First-principles data

We ran G0W0 from r2SCAN on orthorhombic LiInSe2 (Pna21) and found that its offset of the lowest direct bandgap above the fundamental bandgap in one-shot GW before excitonic corrections is 0.00 eV.

When rhombohedral CdAl4Sb4S (R3m) is calculated with G0W0 from r2SCAN, the offset of the lowest direct bandgap above the fundamental bandgap in one-shot GW before excitonic corrections is 0.00 eV.